| compound | method | remark | formation energy [eV/atom] |
|---|---|---|---|
| a-Si22.7Y13.7Al2.7O42.6N18.3 | r2SCAN meta-GGA | a learned potential made the glass | -2.630 |